Simulation summary

Task: estimate the PBEsol+DMFT result for RuCuAl3 (space group I4mm, #107).
Answer: Sommerfeld coefficient γ 3.185 mJ/(mol K²)